Calculated properties

crystal; method; remark; calculated band gap excluding tail states [eV]
amorphous Si20Se52S28; hybrid DFT (HSE06); a learned potential made the glass; 2.831
glassy germanium-silicon-antimony-selenium (17 at.% Ge, 15 at.% Si, 24 at.% Sb and 44 at.% Se); hybrid DFT (HSE06); a learned potential made the glass; 1.797